DFT results

[r2SCAN+rVV10] La6Sb5As [C2/m]: C46 = 18.9 GPa
[r2SCAN+rVV10] La4IrTe3 [Cmmm]: C66 = 22.6 GPa
[r2SCAN+rVV10] C5H11F3N2 [P-1]: C24 = 1.2 GPa, C25 = -1.8 GPa, C26 = 3.4 GPa, C34 = 1.5 GPa, C35 = -1.3 GPa, C36 = 0.4 GPa
[r2SCAN] YMnSe3 [Pnma]: C44 = 33.7 GPa, C55 = 32.5 GPa, C66 = 31.5 GPa
[r2SCAN] Sc6CrO12 [R-3]: C15 = 31.4 GPa
[r2SCAN] AgScV2O7 [C2]: C46 = 13.0 GPa
[r2SCAN+rVV10] zirconium diselenide [R-3m]: C11 = 114 GPa, C12 = 24.6 GPa, C13 = 9.4 GPa, C33 = 33.5 GPa, C44 = 3.9 GPa, C14 = -1.0 GPa
[r2SCAN] Y3ZrN4 [Cmmm]: C44 = 140 GPa, C55 = 150 GPa, C66 = 141 GPa
[r2SCAN] YSc2Pt2In3 [Amm2]: C44 = 42.7 GPa, C55 = 53.6 GPa, C66 = 52.9 GPa
[r2SCAN] Ca2Sc4P3O2 [I4/mmm]: C11 = 195 GPa, C12 = 89.3 GPa, C13 = 41.3 GPa, C33 = 163 GPa, C44 = 53.2 GPa, C66 = 56.5 GPa
[r2SCAN+rVV10] SrLa2YSe4 [P2/m]: C44 = 60.4 GPa, C55 = 60.0 GPa, C66 = 41.4 GPa, C15 = -26.2 GPa, C25 = 27.4 GPa, C35 = -0.6 GPa
[r2SCAN+rVV10] C26H48Cl2P2Pd [P1]: C24 = 0.1 GPa, C25 = 0.1 GPa, C26 = 0.7 GPa, C34 = -1.5 GPa, C35 = 1.2 GPa, C36 = -0.3 GPa